First-principles data

With DFT-r2SCAN, we obtain for Zr6FeRh5 (Cmmm) a magnetic moment per atom of 0.00 μB/atom.
With DFT-r2SCAN, we obtain for Ba6PtCuAu2 (R3) a B$_0$ of 21 GPa.
With r2SCAN+rVV10, we obtain for ZnSn$_3$Cd$_2$O$_6$ (No. 99) a cell volume per atom of 15.4 Å3/atom.
With DFT-PBEsol, we obtain for Nd$_2$PSb (No. 123) (remark: not the ground state) a magnetic moment per atom of 1.51 μB/atom.
With DFT-r2SCAN, we obtain for Zn$_2$FeHf$_8$ (No. 12) a Fe spin moment magnitude (with SOC) of 1.62 μB and a net spin moment μ$_S$ from a spin-orbit calculation of 0.67 μB per formula unit.
With r2SCAN + SOC, we obtain for ScSeS (No. 12) (remark: The undoped crystal's own electrons and holes change the coefficient by 10 μV/K or more up to 10¹⁹ per cm³ at 600 K and up to 10²⁰ at 900 K, and the second set's often at heavier doping and lower temperature too. Those values hang on the gap, and on giving electrons and holes the same relaxation time. r2SCAN usually makes a gap too narrow. HSE06 gives these bands a gap of 0.89 eV) an undoped Seebeck coefficient along the best-conducting direction at 300 K of -179 uV/K, an undoped Seebeck coefficient along the best-conducting direction at 600 K of -26 uV/K, an undoped Seebeck coefficient along the best-conducting direction at 900 K of 15 uV/K, an undoped Seebeck coefficient along the second-best conducting direction at 300 K of 280 uV/K, an undoped Seebeck coefficient along the second-best conducting direction at 600 K of 95 uV/K and an undoped Seebeck coefficient along the second-best conducting direction at 900 K of 45 uV/K.
Calculations on L12-ordered Pt$_3$Cr with r2SCAN+rVV10 yield a hyperbolic bandwidth of 0.00 eV, a chroma C* of 6, a L* value of 81, a CIELAB a* of 4, a CIELAB b* of -5 and a lowest plasma energy ħω_p over all polarisations of 6.38 eV.
With r2SCAN+rVV10 shifted to the HSE06 gap, we obtain for C7H11Cl3O (P-1) a refractive index (589 nm, 37° from c) of 1.58, an index of refraction at 589 nm along a principal axis tilted 57° from b of 1.65 and a refractive index at 589 nm in a direction 32° from the a axis of 1.70.